When CoPt3Ni4 (C2/m) is calculated with DFT-r2SCAN, the volume per atom is 12.7 Å3/atom. We ran r2SCAN+rVV10 on Cd2ZnAsI3 (Pm) and found that its volume per atom is 35.3 Å3/atom.